Experimentally, WO3 (P21/c) has a bulk modulus of 27 GPa. When WO3 (P63cm) is calculated with DFT (r2SCAN), the elastic bulk modulus is 132 GPa.